First-principles data

| Crystal | Symmetry | Functional | Remark | Result |
|---|---|---|---|---|
| LuOs₃B₂ | P6/mmm | DFT (r2SCAN) | - | cell volume V (6 atoms) 78.60 Å³; volume per atom 13.10 Å³ |
| Zr₂Cu₂In | P4₂/mnm | DFT (r2SCAN) | - | cell volume V (Z = 4) 356.8 Å³ |
| LuCrB₄ | Cmmm | OFR2 | - | cell volume V 222.8 Å³; number of formula units Z 4 |
| Fe₆Pd₅Ni | Immm | EAM (force field) | - | cell volume V 314.2 Å³; number of atoms in the cell 24 |
| ScSbF6 | Imm2 | r2SCAN+rVV10 | - | cell volume V (32 atoms) 489.3 Å³ |
| HgSbS₃ | P-1 | MACE-MPA-0+D3(BJ) (machine-learned potential) | - | cell volume V (10 atoms) 251.9 Å³ |
| SrSb₃Te₆ | P2₁/m | r2SCAN+rVV10 | - | cell volume V (20 atoms) 685.4 Å³ |
| HfZr3AlN3 | P-6m2 | DFT (r2SCAN) | - | cell volume V 224.9 Å³; number of formula units Z 2; volume per atom 14.06 Å³ |
| Ti₄IrAg | P4/mmm | DFT (r2SCAN) | - | cell volume V 97.85 Å³; number of formula units Z 1 |
| Co₄Fe₄PdPt₃Ni₄ | C2/m | PET-OMat-S (machine-learned potential) | - | cell volume V 399.5 Å³; number of atoms in the cell 32; volume per atom 12.48 Å³ |
| CaHfO3 | R-3 | DFT (r2SCAN) | - | cell volume V (hexagonal axes, 30 atoms) 403.9 Å³ |
| corundum (Al₂O₃) | - | DFT (LDA) | - | cell volume V (hexagonal axes) 252.3 Å³; number of atoms in the cell 30 |
| Ca₂MgIr₃Ga₄ | P-4m2 | DFT (r2SCAN) | - | cell volume V (Z = 1) 186.6 Å³ |
| NaNiO₂ | P2₁/c | hybrid DFT (HSE06) | - | cell volume V 78.05 Å³; number of formula units Z 2 |
| Ba₂CaGeTe₄ | P2/m | DFT-PBEsol | - | cell volume V (Z = 1) 278.8 Å³; volume per atom 34.86 Å³ |
| W₆PtAl | Pm-3 | PET-OMat-S (machine-learned potential) | - | cell volume V (Z = 1) 127.0 Å³ |
| Cu₂ZnSnS₄ | P-42m | DFT-PBEsol | - | cell volume V 155.2 Å³; number of atoms in the cell 8 |
| Al₃PAs₂ | Imm2 | DFT (r2SCAN) | - | cell volume V 264.4 Å³; number of formula units Z 2 |
| YRu₆P₄ | P-6m2 | DFT-PBEsol | - | cell volume V (11 atoms) 150.8 Å³; volume per atom 13.71 Å³ |
| Ba₃CaO₄ | Cmmm | rigid-ion Morse (force field) | - | cell volume V 301.3 Å³; number of formula units Z 2; volume per atom 18.83 Å³ |
| Cd₇Si | P4/mmm | DFT-PBEsol | - | cell volume V 163.8 Å³; number of atoms in the cell 8 |
| SmOI | P4/nmm | DFT (r2SCAN) | - | cell volume V (6 atoms) 154.8 Å³ |
| BaZrN₂ | I-42d | hybrid DFT (HSE06) | - | cell volume V 308.7 Å³; number of atoms in the cell 16 |
| ScNiCuAl | P-3m1 | DFT (r2SCAN) | - | cell volume V 118.5 Å³; number of atoms in the cell 8; volume per atom 14.82 Å³ |
| VSbO₄ | I4₁md | DFT (r2SCAN) | - | cell volume V 264.0 Å³; number of formula units Z 4 |
| La₃NiAg₂ | P4/mmm | MACE-MPA-0 (machine-learned potential) | - | cell volume V 156.8 Å³; number of atoms in the cell 6 |
| SnGe3 | P63mc | GFN1-xTB (tight binding) | - | cell volume V (8 atoms) 209.2 Å³ |
| FeNiSbAs | Pmn2₁ | DFT (r2SCAN) | - | cell volume V 127.4 Å³; number of atoms in the cell 8; volume per atom 15.92 Å³ |
| FeTaO₄ | C2/m | PET-OMat-S (machine-learned potential) | - | cell volume V (Z = 4) 315.9 Å³ |
| Sn₃CdO₄ | Cm | DFT (LDA) | doubtful: it relaxed to a cell whose proportions differ from the given one's by over 8% | cell volume V 244.7 Å³; number of formula units Z 2; volume per atom 15.29 Å³ |
| Ni₂HfGa | Fm-3m | DFT (r2SCAN) | - | cell volume V (16 atoms) 218.6 Å³ |
| TiCo | P4/nmm | SevenNet-l3i5 (machine-learned potential) | - | cell volume V (Z = 2) 54.52 Å³ |